Computed values

| Crystal | Space group | Theory | Result | measured |
|---|---|---|---|---|
| ferroferric oxide (Fe3O4) | No. 74 | r2SCAN+U | density 5.11 g/cm³ | Fe3O4 (inverse spinel, Fd-3m): density = 5.197 g/cm³ |
| Sr2GeReO6 | No. 225 | r2SCAN meta-GGA | density 7.42 g/cm³; cohesive energy 5.54 eV/atom | - |